Computed values

Crystal, Symmetry, experiment, Method, Remark, Result
Gd₂OS₂, "P2₁/c, No. 14", -, r2SCAN, -, maximum magnetic moment on an individual atom 6.86 μ_B; saturation magnetic polarisation Js 0.00 T; energy of the lowest non-ferromagnetic order relative to the ferromagnetic state -3 meV per magnetic atom
Y₂MgN, "P6₃/mmc, No. 194", -, r2SCAN, -, maximum magnetic moment on an individual atom 0.12 μ_B; saturation magnetic polarisation Js 0.14 T; spin polarization ratio at the Fermi energy (absolute value) 8 %; energy of the lowest non-ferromagnetic order relative to the ferromagnetic state 41 meV per magnetic atom
MnB2O4, I-4, -, r2SCAN+U, -, maximum magnetic moment on an individual atom 4.18 μ_B; saturation magnetic polarisation Js 0.00 T; energy of the lowest non-ferromagnetic order relative to the ferromagnetic state -14.2 meV per magnetic atom
LiMnVO₄, "Imma, No. 74", -, r2SCAN+rVV10, -, maximum magnetic moment on an individual atom 3.98 μ_B; saturation magnetic polarisation Js 0.00 T; energy of the lowest non-ferromagnetic order relative to the ferromagnetic state -32 meV per magnetic atom
Sc₉Ir₄Ge, "P6₃/mmc, No. 194", -, r2SCAN, the magnetic order is undecided, maximum magnetic moment on an individual atom 0.15 μ_B; saturation magnetic polarisation Js 0.07 T; spin polarization ratio at the Fermi energy (absolute value) 6 %
Zr₃Pt₂Al, "Fd-3m, No. 227", -, r2SCAN, the magnetic order is undecided, maximum magnetic moment on an individual atom 0.24 μ_B; saturation magnetic polarisation Js 0.14 T; spin polarization ratio at the Fermi energy (absolute value) 29 %
FeTiO₃, "P-1, No. 2", "FeTiO3 (ilmenite, R-3): ordered moment 4 μB (for Fe)", r2SCAN+U, -, maximum magnetic moment on an individual atom 3.39 μ_B; saturation magnetic polarisation Js 0.00 T; energy of the lowest non-ferromagnetic order relative to the ferromagnetic state -11 meV per magnetic atom
GdAg₄In₂, "I4/mmm, No. 139", -, r2SCAN, -, maximum magnetic moment on an individual atom 7.17 μ_B; saturation magnetic polarisation Js 0.00 T; spin polarization ratio at the Fermi energy (absolute value) 0.0 %; energy of the lowest non-ferromagnetic order relative to the ferromagnetic state -8 meV per magnetic atom
MgMnSiO₄ olivine, -, -, r2SCAN+U, -, maximum magnetic moment on an individual atom 4.24 μ_B; saturation magnetic polarisation Js 0.00 T; energy of the lowest non-ferromagnetic order relative to the ferromagnetic state -14 meV per magnetic atom
Rb₂LiCrF₆, "Fm-3m, No. 225", -, r2SCAN+U, the magnetic order is undecided, maximum magnetic moment on an individual atom 2.42 μ_B; saturation magnetic polarisation Js 0.26 T; energy of the lowest non-ferromagnetic order relative to the ferromagnetic state 0.0 meV per magnetic atom
Cu₂MnTe₂, "C2/c, No. 15", -, r2SCAN+rVV10, -, maximum magnetic moment on an individual atom 4.20 μ_B; saturation magnetic polarisation Js 0.00 T; energy of the lowest non-ferromagnetic order relative to the ferromagnetic state -295 meV per magnetic atom
ordered K₀.₆Na₀.₄MnO₂, "C2/m, No. 12", -, r2SCAN+U+rVV10, -, maximum magnetic moment on an individual atom 3.33 μ_B; saturation magnetic polarisation Js 0.00 T; energy of the lowest non-ferromagnetic order relative to the ferromagnetic state -46 meV per magnetic atom
K₂RuO₃, "Cmcm, No. 63", -, r2SCAN, -, maximum magnetic moment on an individual atom 0.93 μ_B; saturation magnetic polarisation Js 0.00 T; energy of the lowest non-ferromagnetic order relative to the ferromagnetic state -18 meV per magnetic atom
Fe4Mo7N12, P1, -, r2SCAN, the magnetic order is undecided, maximum magnetic moment on an individual atom 3.34 μ_B; saturation magnetic polarisation Js 0.50 T; spin polarization ratio at the Fermi energy (absolute value) 7 %; energy of the lowest non-ferromagnetic order relative to the ferromagnetic state -2.4 meV per magnetic atom
FeReF₆, "P-1, No. 2", -, r2SCAN+U, -, maximum magnetic moment on an individual atom 3.48 μ_B; saturation magnetic polarisation Js 0.11 T; energy of the lowest non-ferromagnetic order relative to the ferromagnetic state -37.6 meV per magnetic atom
AlV₂S₄, "I-4m2, No. 119", -, r2SCAN, -, maximum magnetic moment on an individual atom 1.96 μ_B; saturation magnetic polarisation Js 0.00 T; energy of the lowest non-ferromagnetic order relative to the ferromagnetic state -74 meV per magnetic atom
FeCrBr₄, "Pc, No. 7", -, r2SCAN+U+rVV10, -, maximum magnetic moment on an individual atom 3.61 μ_B; saturation magnetic polarisation Js 0.00 T; energy of the lowest non-ferromagnetic order relative to the ferromagnetic state -8 meV per magnetic atom
KVO2F, Pmm2, -, r2SCAN, -, maximum magnetic moment on an individual atom 0.65 μ_B; saturation magnetic polarisation Js 0.00 T; energy of the lowest non-ferromagnetic order relative to the ferromagnetic state -25 meV per magnetic atom
HfCo₃, "Pm-3m, No. 221", "HfCo3 (C15, Fd-3m): saturation moment per atom 0.09 μB", r2SCAN, -, maximum magnetic moment on an individual atom 1.21 μ_B; saturation magnetic polarisation Js 0.64 T; spin polarization ratio at the Fermi energy (absolute value) 94 %; energy of the lowest non-ferromagnetic order relative to the ferromagnetic state 9 meV per magnetic atom
YNiH₃, "Cmcm, No. 63", -, r2SCAN, -, maximum magnetic moment on an individual atom 0.66 μ_B; saturation magnetic polarisation Js 0.21 T; spin polarization ratio at the Fermi energy (absolute value) 27 %; energy of the lowest non-ferromagnetic order relative to the ferromagnetic state 7 meV per magnetic atom
Rb₂FeCl₄, "I4/mmm, No. 139", -, r2SCAN+U, -, maximum magnetic moment on an individual atom 3.59 μ_B; saturation magnetic polarisation Js 0.00 T; energy of the lowest non-ferromagnetic order relative to the ferromagnetic state -40 meV per magnetic atom
NiVO₃, "Cc, No. 9", -, r2SCAN+U, -, maximum magnetic moment on an individual atom 1.64 μ_B; saturation magnetic polarisation Js 0.00 T; energy of the lowest non-ferromagnetic order relative to the ferromagnetic state -13.6 meV per magnetic atom
LiUIr₂, "Fm-3m, No. 225", -, PBE, -, maximum magnetic moment on an individual atom 1.09 μ_B; saturation magnetic polarisation Js 0.19 T; spin polarization ratio at the Fermi energy (absolute value) 55 %; energy of the lowest non-ferromagnetic order relative to the ferromagnetic state 9 meV per magnetic atom
CoBr₂, "Pnnm, No. 58", "CoBr2 (hexagonal, P-3m1): ordered moment 2.8 μB (for Co, neutron diffraction)", r2SCAN+U+rVV10, -, maximum magnetic moment on an individual atom 2.65 μ_B; saturation magnetic polarisation Js 0.00 T; energy of the lowest non-ferromagnetic order relative to the ferromagnetic state -36 meV per magnetic atom